compound	space group	functional	result
Sc12Co5Ga	Immm, no. 71	r²SCAN	log moment slope with log volume 4.97; hydrostatic bulk modulus 74.4 GPa
NaAg3Cl6	Cmmm, no. 65	r2SCAN+rVV10	states at the Fermi level 0.32 per eV per atom